At the DFT (r2SCAN) level, MgPd4Ga3 intermetallic (R3) shows a Pd 4d contribution to N(E_F) in states per eV per Pd atom of 0.24, a Ga 4s contribution to N(E_F) in states per eV per Ga atom of 0.12 and a Ga 4p contribution to N(E_F) in states per eV per Ga atom of 0.47. According to DFT (r2SCAN), Yb4OCl6 (P6_3mc) has a Froehlich coupling parameter of the electron polaron of 1.90, a conduction-band polaron binding energy of 49 meV, a polaronic electron mass of 0.50 mₑ and a mean polar LO phonon energy of 25 meV. At the r2SCAN+SOC level, silicon dioxide (P-1) shows a r2SCAN band gap with spin-orbit coupling of 6.59 eV. Experimentally, SiO2 (hexagonal, P3121) has a band gap of 8.9 eV (direct). According to DFT (r2SCAN), CaYPd2Ga2 (P-3m1) has a calcium electric field gradient (V_zz) of -1.76 ×10²¹ V/m², an EFG asymmetry parameter η at the Ca site of 0.00, a Ca quadrupolar coupling magnitude of 1.74 MHz, a highest pure quadrupole resonance frequency of calcium of 0.372 MHz, an yttrium electric field gradient (V_zz) of -2.09 ×10²¹ V/m² and an EFG asymmetry parameter η at the Y site of 0.00. At the DFT (r2SCAN) level, Hf4AlAsN2 (P-6m2) shows a theoretical VBM–CBM gap of 0.00 eV. At the r2SCAN+rVV10 level, P63/mmc Ti2AlN(0001) on Fm-3m MgO(100) (remark: this method failed a lab check: work of separation) shows a work of separation per unit area of 0.829 J/m². At the r2SCAN+rVV10 shifted to the HSE06 gap level, LaGaSe2 (Pmc21) shows a n_a(589 nm) of 4.70, a refractive index at 589 nm for light polarized along b of 4.00 and a RI at 589 nm (along c) of 3.91. At the DFT (r2SCAN) level, scandium(III) selenide (C2/c) shows a ΔE_hull of 35 meV/atom, an atomisation energy per atom of 5.06 eV/atom and a calculated density of 4.49 g/cm3. Measurements on Sc2Se3 (Fddd) find a cohesive energy of 4.91 eV per atom (heats of formation). Measurements on Sc2Se3 (Sc2S3 type, orthorhombic, Fddd) find a density of 4.55 g/cm³ (298 K). At the DFT (r2SCAN) level, NaZn(BH4)3 (P2_1/c) shows an electron effective mass m_n* (density of states) of 3.3 mₑ, a CB effective density of states at 300 K of 1.5e+20 cm⁻³, a CB1–CB2 separation of 0.00 eV, a hole effective mass of 4.6 mₑ, a density of states effective mass of holes of 7.4 mₑ and an effective valence band density of states (300 K) of 5e+20 cm⁻³. At the DFT (r2SCAN) level, MgGa (Cmcm) shows an imaginary part of the dielectric constant due to interband transitions at 3 eV of 22 and an imaginary part of the dielectric constant due to interband transitions at 5 eV of 3.6. At the DFT (r2SCAN) level, Ba3PdAu3 (Imm2) shows an imaginary part of the dielectric constant due to interband transitions at 0.5 eV of 31, an imaginary part of the dielectric constant due to interband transitions at 0.75 eV of 27, an imaginary part of the dielectric constant due to interband transitions at 1 eV of 23, an imaginary part of the dielectric constant due to interband transitions at 1.25 eV of 13, an imaginary part of the dielectric constant due to interband transitions at 1.5 eV of 8.3 and an imaginary part of the dielectric constant due to interband transitions at 2 eV of 11. According to r2SCAN+U, LiMnOsTcO6 (C2) has a G of 73 GPa and a modulus of elasticity in tension of 189 GPa. At the DFT (r2SCAN) level, ScAgZnGa intermetallic (F-43m) shows an ω_p of 5.14 eV, a square root of the mean-square Fermi velocity of 6.91 ×10⁵ m/s and a resistivity–mean free path product (ρλ) of 13.2 ×10⁻¹⁶ Ω m². According to DFT (r2SCAN), a self-trapped hole polaron in Ba2LaAg5S6 (barium lanthanum silver sulfide) (C2/m) (remark: no self-trapped carrier was found) has an energy gain upon self-trapping of 0.00 eV. At the r2SCAN+rVV10 with HSE06 band edges level, Ba2ZrO4(001) [I4/mmm] on top of Cu2CdGeTe4(001) [I-42m] shows a valence band offset ΔE_v (positive if lower in Cu2CdGeTe4) of -1.91 eV and a conduction band offset ΔE_c (positive if lower in Cu2CdGeTe4) of 2.18 eV. According to r2SCAN+U shifted to the HSE06 gap, Sr3TiVO7 (I4mm) has a theoretical onset energy in excess of the band gap E_g of 2.22 eV, an absorption threshold for vertical transitions at α = 10 μm⁻¹ of 4.45 eV, an absorption coefficient at 589 nm from direct transitions of 0.00 per μm and an ideal PCE at 0.5 μm absorber thickness (direct transitions only) of 0.6 %.